First-principles data

With r2SCAN, we obtain for orthorhombic NiZn$_2$Al [Pmmn] a Fermi-level density of states of 0.28 per eV per atom.
With r2SCAN, we obtain for DyNi4Si [Cmmm] a Fermi-level density of states of 0.58 per eV per atom.
Calculations on orthorhombic Mg$_2$Cu$_2$Au$_3$ [Cmmm] with r2SCAN yield a Fermi-level density of states of 0.29 per eV per atom.
With r2SCAN, we obtain for tetragonal Ca$_5$GeSi$_2$ [I4/mcm] a Fermi-level density of states of 0.23 per eV per atom.
With r2SCAN, we obtain for Rh8Zn [I4/mmm] a Fermi-level density of states of 1.25 per eV per atom.
Calculations on hexagonal Zr$_4$Ti$_3$ [P6$_3$/m] with r2SCAN yield a Fermi-level density of states of 0.97 per eV per atom.
With r2SCAN, we obtain for Sc4InGaC2 [P-6m2] a Fermi-level density of states of 0.37 per eV per atom.
With r2SCAN, we obtain for ScCu4In [F-43m] a Fermi-level density of states of 0.067 per eV per atom.
Calculations on NdRh3B2 [P6/mmm] with r2SCAN yield a Fermi-level density of states of 0.46 per eV per atom.
Calculations on Y4GeSb2Te [P2/m] with r²SCAN+rVV10 yield a Fermi-level density of states of 0.15 per eV per atom.
With r2SCAN, we obtain for tetragonal ScHf$_2$Ni$_2$ [P4/mbm] a Fermi-level density of states of 0.88 per eV per atom.
With r2SCAN, we obtain for La5Si2Te [I4/mcm] a Fermi-level density of states of 0.67 per eV per atom.
Calculations on Sc3In3UTe8 [R-3m] with r²SCAN+rVV10 yield a Fermi-level density of states of 0.24 per eV per atom.
With r2SCAN, we obtain for MgIrGa5 [P4/mmm] a Fermi-level density of states of 0.25 per eV per atom.
With r2SCAN, we obtain for LaIrSi [P213] a Fermi-level density of states of 0.31 per eV per atom.
With r2SCAN, we obtain for orthorhombic Pt$_2$RhAl [Cmmm] a Fermi-level density of states of 0.65 per eV per atom.
With r2SCAN, we obtain for hexagonal V$_7$Ru$_6$B$_8$ [P6/m] a Fermi-level density of states of 0.40 per eV per atom.
With r2SCAN, we obtain for tetragonal Y$_4$Mg$_3$Pd [P4/mmm] a Fermi-level density of states of 0.71 per eV per atom.
With r2SCAN, we obtain for PdZn [C2/m] a Fermi-level density of states of 0.26 per eV per atom.
Calculations on Er2Ti3Si4 [P41212] with r2SCAN yield a Fermi-level density of states of 0.62 per eV per atom.
With r2SCAN, we obtain for α-uranium sesquinitride a Fermi-level density of states of 0.74 per eV per atom.
Calculations on orthorhombic Au$_2$Sb [Cmcm] with r2SCAN yield a Fermi-level density of states of 0.38 per eV per atom.
With r²SCAN+rVV10, we obtain for orthorhombic GeTeSe [Immm] a Fermi-level density of states of 0.23 per eV per atom.
With r2SCAN, we obtain for Sc4PdPt5 [C2/m] a Fermi-level density of states of 0.52 per eV per atom.
With r2SCAN, we obtain for trigonal BaCaCu$_2$Ga$_2$ [P$\bar{3}$m1] a Fermi-level density of states of 0.66 per eV per atom.
With r2SCAN, we obtain for cubic HoPt$_4$In [F$\bar{4}$3m] a Fermi-level density of states of 0.58 per eV per atom.
Calculations on Ca8PtAg2 [C2/m] with r2SCAN yield a Fermi-level density of states of 0.84 per eV per atom.
Calculations on MnFe8 [I4/mmm] with r2SCAN yield a Fermi-level density of states of 0.70 per eV per atom.
With r2SCAN, we obtain for orthorhombic TiIn [Pnma] a Fermi-level density of states of 0.50 per eV per atom.
Calculations on cubic Co$_3$NiN [Pm$\bar{3}$m] with r2SCAN yield a Fermi-level density of states of 0.99 per eV per atom.
Calculations on hexagonal Sc$_6$MnSb$_2$ [P$\bar{6}$2m] with r2SCAN yield a Fermi-level density of states of 0.47 per eV per atom.
With r²SCAN+rVV10, we obtain for rhombohedral PtAgBi$_6$ [R$\bar{3}$] a Fermi-level density of states of 0.43 per eV per atom.